DFT results

tetragonal lithium ferrophosphate (I-4, #82) / PET-OMat-S (machine-learned potential) / cell volume V (Z = 2): 175.8 Å³
monoclinic SiGe (Pm, #6) / PBEsol / cell volume V: 171.5 Å³ / number of formula units Z: 4 / volume per atom: 21.44 Å³